Crystal	Symmetry	Method	Lowest optical phonon at Γ (negative if imaginary) by r2SCAN [cm⁻¹]	Highest phonon at Γ without the LO shift by r2SCAN [cm⁻¹]	Lowest phonon among the waves that double the cell (negative if imaginary) by r2SCAN [cm⁻¹]	Most imaginary phonon (negative, or 0 if there is none) by r2SCAN [cm⁻¹]	Top of the phonon spectrum by r2SCAN [cm⁻¹]	Mean phonon frequency by r2SCAN [cm⁻¹]
CdHgTeSe	R3m	r2SCAN+rVV10, harmonic	22	162	9	0	175	101
La4CS3	P2/c	r2SCAN+rVV10, harmonic	79	331	45	0	331	178